DFT results

Sn2GeSi5 (space group Ima2, No. 46)
functional: HSE12
remark: doubtful: it includes the strain energy of another functional's geometry
energy difference ΔE with respect to the Amm2 ordered configuration: 7.949 meV atom⁻¹